DFT results

With r²SCAN, we obtain for InIr4La2Si3 (space group P-4m2) a volume-normalised absorption cross-section of a small spherical particle in water over 400–700 nm of 15 μm²/μm³ and a volume-normalised absorption cross-section of a small spherical particle in water over 700–1350 nm of 5.5 μm²/μm³.

With r²SCAN, we obtain for FeYSi2 (space group P2_1/m) an Y-4d N(E_F) per eV per Y atom of 0.38, a Fe-3d N(E_F) per eV per Fe atom of 0.70 and a Si-3p N(E_F) per eV per Si atom of 0.13.

Calculations on the Cu4KS3(001) surface (space group P4/mmm) (outermost layer half a plane of K, subsurface S) with r²SCAN yield an isotropic part of the surface stress tensor (positive for tension) of -0.1 N/m.

Calculations on CrRb2Cl5 (space group P4/mmm) with r2SCAN+U+rVV10 yield a minimum Cr–Cl interatomic distance of 2.34 Å and a minimum Rb–Cl interatomic distance of 3.43 Å.

Calculations on C20H12CuN2O4 (space group C2/c) with r2SCAN+rVV10 yield a magnitude of e²qQ/h at the Cu site of 25.3 MHz and a position of the highest-frequency peak in the copper NQR spectrum of 12.8 MHz.

With GW (G₀W₀@HSE06), we obtain for CuHg2GaSe4 (space group I-4) a renormalisation factor Z at the valence-band maximum of 0.71 and a Z(CBM) of 0.75.

With r2SCAN+rVV10, we obtain for a cubic lithium chloride (100)/cubic lithium telluride (110) junction an ideal work of separation of 0.216 J/m2, a shortest interatomic distance across the interface of 2.42 Å and an interfacial dipole of -0.304 eV.

With PET-OMAD-S (machine-learned potential), we obtain for HgAgCuSiTe4 (space group I-4) an atomic volume of 29.1 Å³ per atom.